Calculated properties

We ran r2SCAN meta-GGA on Ti5Ga (space group No. 189) and found that its energy above the ground-state hull is 48 meV per atom, its cohesion energy is 4.56 eV per atom, its N(EF) is 0.81 per eV per atom, its Sommerfeld parameter γ from the bare DOS at EF is 11.40 mJ/(mol K²) and its ρ is 5.13 g/cm3.
When Sc12Fe6In (space group Im-3) is calculated with r2SCAN meta-GGA, the energy above the ground-state hull is 103 meV per atom, the cohesion energy is 4.20 eV per atom, the N(EF) is 0.87 per eV per atom, the Sommerfeld parameter γ from the bare DOS at EF is 38.9 mJ/(mol K²) and the ρ is 4.36 g/cm3.
When Y5ZnSe4 (space group I4/m) is calculated with r2SCAN meta-GGA, the energy above the ground-state hull is 0.0 meV per atom, the cohesion energy is 4.95 eV per atom, the N(EF) is 0.30 per eV per atom, the Sommerfeld parameter γ from the bare DOS at EF is 7.2 mJ/(mol K²) and the ρ is 5.64 g/cm3.
When Rb3Cu8Se6 (space group No. 12) is calculated with r2SCAN meta-GGA, the energy above the ground-state hull is 17 meV per atom, the cohesion energy is 3.41 eV per atom, the N(EF) is 0.32 per eV per atom, the Sommerfeld parameter γ from the bare DOS at EF is 12.9 mJ/(mol K²) and the ρ is 5.69 g/cm3.